First-principles data

SrCoSeO$_6$ [C2]
functional: r²SCAN+U
Curie–Weiss θ: 3.2 K

barium molybdenum fluoride Ba$_2$MoF$_7$ [P1]
functional: r²SCAN+U
single-crystal elastic constant C45: 0.2 GPa
single-crystal elastic constant C46: -0.2 GPa
single-crystal elastic constant C56: -2.1 GPa

Y2SnTe4 [C2/m]
functional: r²SCAN+rVV10
single-crystal elastic constant C46: 2.4 GPa

Y$_6$GeTe$_3$Se$_2$ [C2/m]
functional: SevenNet-0 (machine-learned potential)
bulk modulus B$_0$: 66 GPa

AlGeSe$_3$ [P$\bar{3}$1m]
functional: r²SCAN+D4
shear elastic modulus: 18 GPa
modulus of elasticity in tension: 46 GPa

V$_3$Sn/SiGe (110)
functional: DFT-r2SCAN
interfacial energy: 0.15 J m⁻²

A15 Cr$_3$Si, Ge-on-Cr substitution, on 1 of 24 sublattice sites
functional: DFT-r2SCAN
substitution energy: 1.97 eV

delafossite AgInO2 [R-3m], Ag on In's site
functional: DD-RSH-CAM
donor level (+/0) above E$_v$: 0.10 eV
donor level (+/0) below E$_c$: 2.26 eV
acceptor level (0/-) above E$_v$: 1.51 eV
acceptor level (0/-) below E$_c$: 0.85 eV

Ni$_6$Ge$_2$Si [P$\bar{6}$2m], (10$\bar{1}$0) facet, film 5.6 angstroms in thickness
functional: DFT-PBEsol
work function: 4.91 eV

Mo$_{0.119}$W$_{0.881}$S$_2$ [P6$_3$/mmc], random alloy
functional: r²SCAN+rVV10
alloy formation energy relative to the end members: -0.7 meV/atom
regular-solution interaction parameter: -0.019 eV per shared site
mass density: 7.25 g cm⁻³
unit-cell volume increase over the Vegard value: 0.0 %

calcium nickel copper antimonide Ca$_3$Ni$_2$Cu$_2$Sb$_4$ [P$\bar{3}$m1]
functional: DFT-r2SCAN
interband contribution to ε$_2$ at 3 eV: 12
interband contribution to ε$_2$ at 5 eV: 7.3

Pd$_2$Pt$_4$Cu$_3$ intermetallic [P3m1]
functional: DFT-r2SCAN
number of electrons in occupied 4d states per Pd atom: 9.3
centroid of the occupied Pd 4d PDOS (E$_F$ = 0): -2.60 eV
number of electrons in occupied 5d states per Pt atom: 9.0
centroid of the occupied Pt 5d PDOS (E$_F$ = 0): -3.28 eV
number of electrons in occupied 3d states per Cu atom: 9.8
centroid of the occupied Cu 3d PDOS (E$_F$ = 0): -2.20 eV

La3Al2I4 [P21/m]
functional: DFT-r2SCAN
E$_f$: -1.31 eV/atom

NaCeO2 [I41/amd]
functional: r²SCAN+U shifted to the HSE06 gap
refractive index extrapolated to infinite wavelength: 1.87
ε$_∞$: 3.48
refractive index at a wavelength of 589 nm: 1.91
optical anisotropy Δn in the long-wavelength limit: 0.037
birefringence value (Δn) at λ = 589 nm: 0.041
direct absorption onset at α = 1 μm⁻¹: 3.15 eV

lithium thallium iodide LiTl$_4$I$_5$ [R$\bar{3}$m]
functional: r²SCAN shifted to the HSE06 gap + SOC
refractive index perpendicular to the c axis at 589 nm: 2.64
n$_c$(589 nm): 2.82

ordered CdSe$_{0.75}$S$_{0.25}$ [Pmn2$_1$]
functional: DFT-HSE06
calculated direct band gap: 1.72 eV
bandgap calculated with spin–orbit coupling (SOC): 1.63 eV

indium phosphide InP, migration of the Ar interstitial, neutral
functional: DFT-r2SCAN
3D migration barrier: 1.03 eV

NbZn$_2$ intermetallic [P6$_3$/mmc]
functional: DFT-r2SCAN
Nb-4d N(E$_F$) per eV per Nb atom: 0.81
Zn-3d N(E$_F$) per eV per Zn atom: 0.012

aluminum tungsten oxide AlWO$_4$ [Cmmm]
functional: PBEsol+U
frequency of the strongest IR mode: 229 cm-1
intensity of the strongest IR band: 1595 km/mol
ΣI_IR: 7107 km/mol
highest polar longitudinal optical phonon frequency: 855 cm-1

sodium palladium sulfide Na$_2$PdS$_2$ [Immm]
functional: DFT-r2SCAN
electron DOS effective mass: 2.7 m0
N$_c$ at 300 K: 1.1e+20 per cm³
energy separation to the next conduction band: 3.38 eV
hole mass: 1.3 m0
density-of-states mass m$_d$* for holes: 1.3 m0
effective density of states in the valence band at 300 K: 3.6e+19 per cm³

terbium copper germanide TbCuGe [P6$_3$mc]
functional: DFT-r2SCAN
single-crystal elastic constant C11: 207 GPa
single-crystal elastic constant C12: 61.2 GPa
single-crystal elastic constant C13: 71.7 GPa
single-crystal elastic constant C33: 75.2 GPa
single-crystal elastic constant C44: 65.9 GPa

Y$_3$Al$_5$O$_{12}$ (110) [Ia$\bar{3}$d]/InAs (110) [F$\bar{4}$3m]
functional: r²SCAN+rVV10 with HSE06 band edges
valence band lineup (Y$_3$Al$_5$O$_{12}$ measured from InAs): -3.12 eV
conduction band lineup (Y$_3$Al$_5$O$_{12}$ measured from InAs): 2.83 eV

HfTe$_4$Cl$_6$ [P$\bar{1}$]
functional: r²SCAN+rVV10 shifted to the HSE06 gap
calculated offset of the absorption onset above the band gap: 0.01 eV
direct absorption onset at α = 10 μm⁻¹: 1.59 eV
direct absorption coefficient at 589 nm: 20 per μm
ideal solar conversion efficiency of a 0.5 micron thick PV cell without phonon-assisted absorption: 32.5 %

La$_3$ScIn$_{12}$ intermetallic [P4/mmm]
functional: DFT-r2SCAN
interband contribution to ε$_2$ at 3 eV: 8.2
interband contribution to ε$_2$ at 5 eV: 7.8